DFT results

- orthorhombic Fe6Al3V2Si (Cmmm): DFT (r2SCAN) (remark: doubtful: the average over energy may be far from the value at the Fermi level itself, and can even change the other way) density of states within about 0.4 eV of the Fermi level 0.544 states/eV per atom
- rhombohedral Nb7Ni (R-3m), uniaxial strain ∥ [11-20]: +1%: DFT (LDA) density of states within about 0.4 eV of the Fermi level 0.992 states/eV per atom
- tetragonal Ru2Ni3PtAl6 (P4/mmm), substitutional Ge impurity at the Al site (Ge_{Al}) (site 1 of 3), Ge doping level: 16.7%: LDA (VWN) density of states within about 0.4 eV of the Fermi level 0.424 states/eV per atom
- Nb6Al2InC3 (Cm): r²SCAN+SOC density of states within about 0.4 eV of the Fermi level 0.352 states/eV per atom
- trigonal Hf3Fe2In3 (P31m), substitutional Cd impurity at the In site (Cd_{In}), 1 of 9 replaced: r²SCAN+SOC density of states within about 0.4 eV of the Fermi level 0.710 states/eV per atom
- orthorhombic Y5Ni2Bi (Fmmm), neutral Bi vacancy (V_{Bi}), 32-atom supercell: vdW-DF2 density of states within about 0.4 eV of the Fermi level 1.106 states/eV per atom
- Hf2CuZn6 (P-3m1), neutral Zn-on-Hf antisite, 27-atom cell: r²SCAN-L density of states within about 0.4 eV of the Fermi level 0.524 states/eV per atom
- rhombohedral Hf3ZrFe8 (R3m): hybrid DFT (HSE06) density of states within about 0.4 eV of the Fermi level 0.313 states/eV per atom, spin polarisation near the Fermi level 39.77 %, largest spin moment on one atom 2.872 μB
- Y3Au2Ag (P4/mmm), neutral Au vacancy, 24-atom cell: v2-sregTM density of states within about 0.4 eV of the Fermi level 0.812 states/eV per atom
- monoclinic Ti6N (C2/m), substitutional Hf impurity at the Ti site (Hf_{Ti}), 1 of 24 replaced: r²SCAN+SOC density of states within about 0.4 eV of the Fermi level 0.829 states/eV per atom
- NiAs-type niobium(II) sulfide, substitutional W impurity at the Nb site (W_{Nb}), 1 of 24 replaced: r²SCAN+SOC density of states within about 0.4 eV of the Fermi level 0.605 states/eV per atom
- orthorhombic BaCaZn2Sn2 (Imm2), under 4 GPa: DFT (r2SCAN) density of states within about 0.4 eV of the Fermi level 0.237 states/eV per atom
- orthorhombic Fe16Co4Ni11Pt (Fmmm): r²SCAN+rVV10 density of states within about 0.4 eV of the Fermi level 0.742 states/eV per atom, spin polarisation near the Fermi level -63.47 %, largest spin moment on one atom 3.042 μB
- CrAu6In (P4/mmm), spins alternating (001) planes: r²SCAN-L density of states within about 0.4 eV of the Fermi level 0.360 states/eV per atom, largest spin moment on one atom 3.829 μB
- monoclinic Sc8Au6InSn (C2/m): DFT-PBEsol density of states within about 0.4 eV of the Fermi level 0.877 states/eV per atom
- tetragonal RhNiZn2 (P4/mmm): HSE12s density of states within about 0.4 eV of the Fermi level 0.249 states/eV per atom
- Sc6AsP2Sb3 (C2/m), neutral O interstitial, 36-atom cell: DFT-PBEsol density of states within about 0.4 eV of the Fermi level 0.317 states/eV per atom
- orthorhombic Ga3N2As (Imm2): WC density of states within about 0.4 eV of the Fermi level 0.046 states/eV per atom
- tetragonal InGaSb2 (P4/mmm): DFT-PBEsol density of states within about 0.4 eV of the Fermi level 0.557 states/eV per atom, energy of mixing from InSb and GaSb in the Fm-3m structure 30.30 meV/atom
- tetragonal Ca2LaCu (P4mm): hybrid DFT (HSE06) density of states within about 0.4 eV of the Fermi level 0.920 states/eV per atom
- LaPd4Zn8 (C2/m), Cd substituting for Zn (14-fold site), 1 in 16: hybrid DFT (HSE06) density of states within about 0.4 eV of the Fermi level 0.391 states/eV per atom
- rhombohedral Ag2CuAl2 (R3m), substitutional Ni impurity at the Cu site (Ni_{Cu}), 1 of 7 replaced: hybrid DFT (HSE06) density of states within about 0.4 eV of the Fermi level 0.261 states/eV per atom
- SrAu4Sb (F-43m), neutral Sr vacancy, 24-atom cell: optPBE-vdW density of states within about 0.4 eV of the Fermi level 0.424 states/eV per atom
- hexagonal Sc4ZnN3 (P63/mmc): optB88-vdW density of states within about 0.4 eV of the Fermi level 0.422 states/eV per atom
- monoclinic Y6Sb5Se (C2/m), substitutional As impurity at the Sb site (As_{Sb}) (site 2 of 3), 1 of 15 replaced: DFT (LDA) density of states within about 0.4 eV of the Fermi level 0.232 states/eV per atom
- rhombohedral Mg4Au2Sn (R-3m), neutral Mg on the Au site (Mg_{Au}), 28-atom supercell: AM05 density of states within about 0.4 eV of the Fermi level 0.331 states/eV per atom
- tetragonal HfZr4Co5 (P4/mmm), substitutional Na impurity at the Zr site (Na_{Zr}) (site 1 of 2), 1 of 16 replaced: DFT-PBEsol density of states within about 0.4 eV of the Fermi level 0.942 states/eV per atom, spin polarisation near the Fermi level -0.88 %
- tetragonal Pu5Si3 (I4/mcm): DFT-PBEsol density of states within about 0.4 eV of the Fermi level 2.812 states/eV per atom, spin polarisation near the Fermi level 76.22 %, shear modulus (Hill average) 14.59 GPa, Young's modulus (Hill average) 40.89 GPa, elastic constant C11 120.0 GPa, elastic constant C12 62.93 GPa
- IrRh3 (Pm-3m): HISS density of states within about 0.4 eV of the Fermi level 0.763 states/eV per atom
- tetragonal Sr2Ag3Zn4Sn (P-4m2), neutral Sr vacancy (V_{Sr}), 30-atom supercell: BEEF-vdW density of states within about 0.4 eV of the Fermi level 0.420 states/eV per atom
- trigonal Fe3Al2Si (P-3m1), substitutional Ru impurity at the Fe site (Ru_{Fe}) (8-fold site), 1 of 27 replaced: DFT (r2SCAN) density of states within about 0.4 eV of the Fermi level 0.675 states/eV per atom, spin polarisation near the Fermi level -26.22 %, net spin moment of the cell 8.828 μB, largest spin moment on one atom 1.690 μB
- tetragonal Nb2Pt9Al (P4/mmm), substitutional Zn impurity at the Pt site (Zn_{Pt}) (site 3 of 4), 1 of 18 replaced: TM density of states within about 0.4 eV of the Fermi level 0.772 states/eV per atom